At the r²SCAN+U level, orthorhombic CsFeF$_{3}$ in #65 shows an electron effective mass for density of states calculations of 19 m0, a CB effective density of states at 300 K of 2e+21 per cm³, an energy of the next same-spin conduction band above the lowest conduction band of 0.16 eV, a density of states effective mass of holes of 30 m0, a valence band effective density of states N$_{v}$ at 300 K of 4e+21 per cm³ and an E(VB) − E(VB−1) in the spin channel of the valence-band maximum of 1.96 eV.
At the HSE06+D3(BJ) level, Ce2GeBr2 in P-3m1 shows a largest local spin magnetic moment μ$_{spin}$ of 0.979 μB.
At the r²SCAN+rVV10 level, monoclinic La$_{6}$SnSe$_{3}$S$_{2}$ in #12 shows an unscreened plasma frequency of 3.13 eV, an rms band velocity at the Fermi level of 4.83 ×10⁵ m/s, a ρλ of 25.7 ×10⁻¹⁶ Ω m², a smallest principal plasma frequency of 2.79 eV, an ω$_{p}$,max of 3.48 eV and a resistivity scaling figure of merit ρλ for the best axis of 21.1 ×10⁻¹⁶ Ω m².
According to DFT (r2SCAN), tetragonal WRuNi$_{2}$ in #123 has a density of states N(E) averaged over approximately E$_{F}$ ± 0.4 eV of 0.716 states/eV per atom.
Measurements on Sb2(HPO3)3 (P-1) find a density of 3.33 g/cm³ (triclinic, single crystal). According to DFT (r2SCAN), triclinic Sb$_{2}$(HPO$_{3}$)$_{3}$ in #2 has a shear modulus of 12.6 GPa, a modulus of elasticity of 31.1 GPa, a Poisson's ratio of 0.23, a crystallographic density D$_{x}$ of 3.31 g/cm^3, an incompressibility K of 14.8 GPa and an A^U of 2.4.
According to DFT (r2SCAN), SnNbSe2 in P63/mmc has a bulk elastic modulus of 66 GPa.
According to hybrid DFT (HSE06), orthorhombic Cs$_{2}$AgW(SH)S$_{4}$ in #25 has a magnetic moment per atom of 0.00 Bohr magnetons per atom.
At the DFT-PBEsol level, Pd7Li3 in C2/m (on the lattice of Ni7Li3) (remark: doubtful: a control may not isolate what it is meant to, or may not be quite as described) shows a density of states N(E) averaged over approximately E$_{F}$ ± 0.2 eV of 0.627 states/eV per atom.
According to PET-OMat-S (machine-learned potential), a (1 0 0)-oriented tetragonal Y$_{4}$AsTe$_{3}$ surface in #139 (9.0 Å thick film) has a specific surface energy of 0.32 J/m2.
At the DFT (r2SCAN) level, tetragonal NbPd$_{4}$Pt$_{4}$ in #139 shows a Re(ε) at 633 nm of -3.5 and an absorptive part ε$_{2}$ of the complex permittivity for 633 nm light of 34.
According to r²SCAN+SOC, Y3Fe8Ni in R-3m has a magnetocrystalline anisotropy constant of -0.74 MJ/m³, a magnetocrystalline anisotropy energy of -0.097 meV per magnetic atom and a spin-only saturation magnetization μ₀M_s of 1.15 T.
According to vdW-DF-cx, C6H6S6 in P21/c (remark: doubtful) has a directional harmonic mean hole mass ⟨1/m$_{h}$*⟩⁻¹ of 3.740 m0.
According to hybrid DFT (HSE06), Mg substituting for Si in zinc metasilicate ilmenite (sublattice concentration 1/14) has a theoretical widest gap in the density of states around E$_{F}$ of 5.174 eV, a theoretical HOMO-LUMO gap of 0.000 eV, a total spin magnetic moment of the cell of 2 μB and a largest local spin magnetic moment μ$_{spin}$ of 0.172 μB.
According to r²SCAN+rVV10, trigonal Nb$_{3}$Br$_{8}$ (triniobium octabromide) in #164 has a ΔE$_{f}$ of -1.12 eV atom⁻¹.
At the DFT (r2SCAN) level, orthorhombic Mn$_{6}$CoGe in #38 shows a shear modulus of 50 GPa and a modulus of elasticity of 128 GPa.
According to DFT (r2SCAN), Ag2 Ge2 Nd1 in I4/mmm (remark: metallic, and in good metals electrons carry most of the heat) has a B/G of 1.90, a longitudinal sound velocity v$_{L}$ of 4.32 km/s, a transverse acoustic velocity of 2.40 km/s, an average speed of sound of 2.68 km/s, a T$_{D}$ of 292 K and a theoretical minimum κ$_{L}$ of 0.68 W/m·K.